DFT results

- rhombohedral RbIn(SeO4)2 in R-3, rhombohedral, calculated at 300 K: r²SCAN κL at 100 nm grain size 1.0 W m-1 K-1, constant-volume volumetric heat capacity ρc_v 1.93 MJ/(m³ K)